First-principles data

(11-1)-oriented monoclinic Ni1 O6 P2 surface in C2/c, outermost layer O (out of PO), subsurface P, O, O (out of NiO), O and 2 O, from the bulk band edges
functional: HSE06
conduction band minimum below the vacuum level: 4.33 eV

rhombohedral Bi1 In1 Se3 in R3m
functional: HSE06 + spin-orbit coupling
Seebeck coefficient α at 900 K without doping: -58 μV K⁻¹

zinc-blende BeS in F-43m, +2% strain along the [001] axis, no transverse cell relaxation
functional: r2SCAN
mean NN distance: 2.124 Å
distance from sulfur to the closest atom in its first coordination shell: 2.124 Å
longest S–neighbour distance in the first coordination sphere: 2.124 Å

monoclinic HfO2 in P2_1/c
functional: r2SCAN
lowest ω_opt(Γ) (< 0 if imaginary): 113.1 cm^-1
lattice thermal conductivity (κ_xx + κ_yy + κ_zz)/3 at 300 K: 12.45 W/m·K
average lattice thermal conductivity of the isotopically pure crystal at 300 K: 12.50 W/m·K
measured: thermal conductivity 1.14 W/(m K) (monoclinic)